With r2SCAN, we obtain for Sr3Rh4Pb13 (space group Pm-3n) a bulk modulus of 62 GPa. With r²SCAN, against HSE06's band edges, we obtain for C on O's site in Pb5Zr3Ti2O15 (space group Cm) a peak emission energy E_em of the defect of 1.30 eV and a classical energy barrier to non-radiative capture at the defect of 0.54 eV. With r²SCAN+U, we obtain for C4Ca2FeMgO12 (space group P-1, no. 2) (calculated at 300 K) a lattice thermal conductivity of 4.1 W m⁻¹ K⁻¹, a monoisotopic lattice thermal conductivity of 4.1 W m⁻¹ K⁻¹, a lattice thermal conductivity of a polycrystal with 100 nm grains of 3.4 W m⁻¹ K⁻¹, a lattice component of thermal diffusivity of 1.7 mm²/s, an isochoric volumetric heat capacity of 2.40 MJ/(m³ K) and a C_v-weighted anharmonic phonon linewidth as % of frequency of 2.4. Calculations on Sn vacancy in Sr2SnS4 (space group Ama2) with r²SCAN+rVV10 with HSE06 band edges (remark: further charges may be stable) yield a zero-phonon line for electron capture in charge state +2 of 2.02 eV, an E_rel (e⁻ capture at q = +2) of 1.35 eV, a luminescence band maximum for radiative capture of an electron by the defect with charge +2 of 0.68 eV and a spectral width of the emission at T = 300 K (e⁻ capture, initial q = +2) of 0.64 eV. Calculations on the P-3m1 Ta2C(10-10)/Fm-3m HoN(100) interface with r²SCAN+rVV10 yield a smallest cross-interface atomic separation of 2.09 angstrom and an interface dipole of 1.48 eV. With r2SCAN, we obtain for KNa3O5Ru (space group C2/m, no. 12) a mean atomic volume of 14.4 Å³ per atom. With MACE-MPA-0+D3(BJ) (machine-learned potential), we obtain for BeHg2O3 (space group Imm2, no. 44) a lowest zone-center optical phonon frequency (negative if imaginary) of 27.66 cm⁻¹. Calculations on the O self-interstitial in Ba3O18P4V2 (space group P-1, no. 2) with HSE06 yield a trap level E_t − E_v (+/2+) of 0.35 eV, a trap depth E_c − E_t (+/2+) of 2.87 eV, a trap level E_t − E_v (0/+) of 1.42 eV, a trap depth E_c − E_t (0/+) of 1.80 eV, a trap level E_t − E_v (2-/0) of 2.36 eV and a trap depth E_c − E_t (2-/0) of 0.85 eV. With HSE06, we obtain for CoNbPtRu (space group Pmmm, no. 47) ((001) plane strained biaxially by +3%, remaining dimensions unchanged) a calculated bandgap energy of 0.00 eV. Calculations on PtAu2 (space group I4/mmm) with r2SCAN yield a density of states N(E) averaged over approximately E_F ± 0.4 eV of 0.430 states/eV per atom. Calculations on the (011) facet of beta-vanadyl sulfate (half a layer of O termination above S, half a layer of O and 2 O, from the bulk band edges) with r²SCAN+U yield a surface IP of 8.80 eV. With r²SCAN+rVV10, we obtain for the (100) facet of gadolinium ditelluride (space group P4/nmm, no. 129) (half a layer of GdTe2 termination above GdTe2) an electron work function of 4.32 eV. Calculations on the (310) surface of In4Sn3O12 (space group P1) (ending in SnO3 over In3Sn2O6, from the bulk band edges) with r2SCAN yield a conduction band minimum below the vacuum level of 5.07 eV. With r²SCAN+rVV10, we obtain for the (001) facet of GeSnTe2 (space group Pnma, no. 62) (Ge termination above Te) a surface energy per unit area of 0.12 J m⁻². Calculations on Cd2Hg2S5Zn (space group R3m, no. 160) with Stillinger-Weber (force field) yield a lowest zone-center optical phonon frequency (negative if imaginary) of 39.46 cm⁻¹. Calculations on B8HfV3 (space group P6/mmm, no. 191) with HSE06 yield a calculated bandgap energy of 0.00 eV. With r2SCAN, we obtain for I substituting for Te (site 1 of 5) in MgCd2ZnTe4 (space group C2) (1 in 16) a calculated largest gap near E_F of 1.641 eV and a calculated occupied-unoccupied gap of 0.000 eV. With r²SCAN+rVV10, we obtain for Cl7Cs2Cu2Tl (space group I4/mmm, no. 139) a DOS at the Fermi level (SOC included) of 0.20 per eV per atom. With HSE06 with spin–orbit coupling, we obtain for hole-type charge carriers in magnesium sulfide (space group R3m, no. 160) a maximum power factor per unit relaxation time (PF/τ) at 300 K of 13 ×10¹⁰ W/(m K² s) and a maximum power factor per unit relaxation time (PF/τ) at 900 K of 54 ×10¹⁰ W/(m K² s). Calculations on Rb2OsBr6 (space group I4/mmm) with r²SCAN+rVV10 yield a m_e* in the ab plane of 8.6 mₑ and an electron effective mass along c of 4.2 mₑ. With r²SCAN+rVV10, we obtain for Se2Si2Te (space group Cc, no. 9) a bulk modulus of 11 GPa. With r2SCAN, we obtain for Ba2Cu2MnO2Se2 (space group I4/mmm, no. 139) a lowest zone-center optical phonon frequency (negative if imaginary) of 20.28 cm⁻¹. Calculations on Ba3In (space group P63/m) with PBEsol yield a bulk modulus of 13 GPa. Calculations on Bi2Ti6Zn (space group P-62m, no. 189) with AM05 yield a calculated bandgap energy of 0.00 eV.